Calculated properties

At the PET-OMat-S (machine-learned potential) level, α-TeO2 (P41212) shows a unit cell volume (12 atoms) of 189.1 Å³ and a volume per atom of 15.76 Å³. According to r²SCAN, Ti<sub>5</sub>Mo<sub>4</sub>Pd (P4/mmm) has a volume of the unit cell of 156.7 Å³ and a number of atoms in the cell of 10.